DFT results

HgS (mercury sulfide) (P4_2/mnm, tetragonal)
functional: r²SCAN
total-energy difference E − E_R3m: 30.20 meV/atom